According to r2SCAN with HSE06 band edges, a Hf antisite on the Sr site in orthorhombic SrHfO₃ (space group Pnma, no. 62) (at the chemical potential limit most favorable to the defect) has an energy of defect formation with the Fermi level at the gap centre of -1.27 eV.
At the DFT-r2SCAN level, Ca₈Al₂Bi (space group Immm, no. 71) shows an EFG Vzz (Al) of 1.63 ×10²¹ V/m², a (Vxx − Vyy)/Vzz at the Al site of 0.88, a magnitude of the Al quadrupole coupling constant of 5.79 MHz, a highest pure quadrupole resonance frequency of aluminum of 1.56 MHz, an EFG Vzz (Bi) of -19.1 ×10²¹ V/m² and a (Vxx − Vyy)/Vzz at the Bi site of 0.37.
According to r2SCAN+rVV10, Rb₂TiBr₄F₂ (space group I4/mmm, no. 139) has an n-type DOS effective mass of 3.9 m₀, a conduction band effective density of states Nc at 300 K of 1.9e+20 cm⁻³, an energy separation to the next conduction band of 0.79 eV, a hole eff. mass of 1.2 m₀, an effective hole mass for density of states calculations of 2.0 m₀ and an effective density of states in the valence band at 300 K of 6.9e+19 cm⁻³.
At the r2SCAN+rVV10 level, Sc2GeSb2Te7 (space group P-3m1) (+1% biaxial strain in the (0001) plane) shows a calculated lowest direct bandgap of 0.571 eV.
At the DFT (LDA) level, NaCl-type SnSe ([110] axis strained uniaxially by +2.4%) shows a ΔE vs. the undeformed cell of 2.728 meV/atom and a σ (uniaxial, tension positive) of 1.509 GPa.
At the DFT-r2SCAN level, Nb₂Pd₉Ga (space group P4/mmm, no. 123) shows an absorption cross section per unit volume of a small sphere in water from 400 to 700 nm of 8.8 μm²/μm³ and an absorption cross section per unit volume of a small sphere in water from 700 to 1350 nm of 2.5 μm²/μm³.
At the r2SCAN+rVV10 level, Li₂Ba₂ThS₅ (space group C2/m, no. 12) shows an elastic stiffness constant C46 of 5.6 GPa.
According to r2SCAN + SOC, Fe5Ir (space group P4/mmm) has a total spin magnetisation (μ₀M_spin) of 2.33 T.
According to DFT-r2SCAN, Sc₆Rh₅Ga (space group Immm, no. 71) has an EFG Vzz (Ga) of -0.63 ×10²¹ V/m², a (Vxx − Vyy)/Vzz at the Ga site of 0.86, a magnitude of the Ga quadrupole coupling constant of 2.60 MHz and a highest pure quadrupole resonance frequency of gallium of 1.45 MHz.
At the DFT-HSE06 level, ZrIn₂Ga (space group I4/mmm, no. 139) (under 0.5 GPa pressure) shows a min. optical phonon freq. at Γ (imag. as negative) of 89.54 cm^-1.
According to DFT-r2SCAN, NbAu₄Ag (space group P4/mmm, no. 123) has a formation energy per atom of -0.1 eV/atom.
At the DFT-r2SCAN level, the (010) surface of CsHg (space group P-1) (ending in Hg over Cs) shows a work function Φ of 2.1 eV.